DFT results

Calculations on Zn2SiS4 [Fd-3m] with DFT (r2SCAN) yield a volume of 17.8 Å^3/atom.
Calculations on a Ti_{Mg} center in MgBi2O6 [P42/mnm] (site fraction 1/4) with PET-OMAD-S (machine-learned potential) yield a substitution energy of -3.30 eV.